| Formula | Symmetry | Theory | Result |
|---|---|---|---|
| UTi2O6 | C2/m | SevenNet-l3i5 (machine-learned potential) | volume of the unit cell 226.5 Å³; number of formula units Z 2 |
| Cu2AgF3 | P-3m1 | PBEsol | conventional cell volume (Z = 1) 71.65 Å³ |
| Ag2AuNi | P4/mmm | PBEsol | volume of the conventional unit cell (4 atoms) 60.46 Å³ |
| Na2BrCl | P4/mmm | PBEsol | unit-cell volume 95.83 Å³; number of formula units Z 1; volume per atom 23.96 Å³ |